Simulation summary

NbTiSr₂Se₆ (space group P3̄m1) by PET-OMAD-S (machine-learned potential) → unit cell volume 240.0 Å³, number of formula units Z 1
HfZrPd2Ge2 (space group Cm) by PET-OMAD-S (machine-learned potential) → cell volume V 206.0 Å³, number of atoms in the cell 12
Au₃CuBa₂Ge₄ (space group P4̄m2) by DFT (r2SCAN) → volume of the conventional unit cell 221.3 Å³, number of formula units Z 1
InSb-I by WC → conventional cell volume 281.8 Å³, number of formula units Z 4
LiBC (space group P6̄m2) by DFT (r2SCAN) → unit cell volume 22.98 Å³, number of formula units Z 1
NaIn3P2Se2 (space group P-4m2) by DFT (r2SCAN) → unit cell volume 225.0 Å³, number of formula units Z 1
SrCu4Ge3 (space group P4/mmm) by MACE-MPA-0 (machine-learned potential) → unit-cell volume (Z = 1) 141.6 Å³
SnBa₂₄Ge₇O₄₀ (space group I4̄m2) by r2SCANh → volume of the unit cell 2500 Å³, number of formula units Z 2
VO₃H₂ (space group Cmcm) by r2SCAN+D4 → unit cell volume (24 atoms) 196.6 Å³
SnNaS₂ (space group R3̄m) by r2SCAN+rVV10 → unit cell volume (hexagonal axes) 259.4 Å³, number of atoms in the cell 12
rock-salt SnTe (space group Fm-3m) by DFT (r2SCAN) → unit cell volume (8 atoms) 259.0 Å³
La2CeO4Te (space group P4/mmm) by DFT (PBE) → volume of the conventional unit cell (8 atoms) 152.2 Å³
Pb (space group Fm3̄m) by DFT (r2SCAN) → unit cell volume 124.7 Å³, number of atoms in the cell 4
V₂CsP₅O₁₆ (space group Pc) by r2SCAN+U → volume of the conventional unit cell 681.6 Å³, number of atoms in the cell 48
WSi₂ (space group Fm3̄m) by DFT (r2SCAN) → volume of the unit cell 200.8 Å³, number of formula units Z 4
Cu₂Ag₂Cl₃Br (space group Pmm2) by MACE-MPA-0 (machine-learned potential) → unit cell volume 163.8 Å³, number of formula units Z 1
delta-H₄NBr by DFT (PBEsol) → unit cell volume 62.13 Å³, number of formula units Z 1
Ag₄Ta₇AsF₄₈ (space group P1) by r2SCAN+D4 → cell volume 857.4 Å³, number of atoms in the cell 60
NbTaCrC₃ (space group P3m1) by DFT (PBE) (remark: doubtful) → unit cell volume (6 atoms) 63.11 Å³, volume per atom 10.52 Å³
Cs2Sn2Cl5I (space group Amm2) by DFT (PBEsol) → volume of the conventional unit cell 715.3 Å³, number of formula units Z 2, volume per atom 35.77 Å³
hexagonal La₂O₃ (space group P3̄m1) by r2SCANh → unit cell volume 81.60 Å³, number of atoms in the cell 5
InV₂C (space group P6₃/mmc) by DFT (LDA) → volume of the unit cell 102.0 Å³, number of formula units Z 2
Ag₈BaTe₆ (space group R3̄) by r2SCAN+rVV10 → unit cell volume (hexagonal axes, 45 atoms) 1266 Å³
ordered Al₀.₅In₁.₅Ge₂O₇ (space group R3̄m) by MACE-MPA-0 (machine-learned potential) → conventional cell volume (hexagonal axes, 66 atoms) 696.5 Å³
Al₂Ga₇ScO₁₅ (space group R3̄) by DFT (r2SCAN) → cell volume V (hexagonal axes, 150 atoms) 1446 Å³
PF₅ (space group P6₃/mmc) by r2SCAN+D4 → unit-cell volume 154.8 Å³, number of formula units Z 2
Ga₂InScO₆ (space group R3) by DFT (PBEsol) → volume of the conventional unit cell (hexagonal axes, Z = 3) 325.4 Å³
zinc-blende AlAs (space group F-43m) by r2SCAN+D3(BJ) → conventional cell volume (8 atoms) 181.2 Å³
AlInAsSb (space group P3m1) by rSCAN → cell volume V 115.7 Å³, number of formula units Z 1
Ge-III by MACE-MPA-0 (machine-learned potential) → unit cell volume (12 atoms) 263.5 Å³, volume per atom 21.96 Å³
Zn₃Lu (space group Pnma) by DFT (r2SCAN) → cell volume 274.4 Å³, number of formula units Z 4
anatase TiO2 (space group I41/amd) by Buckingham (force field) → unit cell volume 136.0 Å³, number of formula units Z 4, volume per atom 11.34 Å³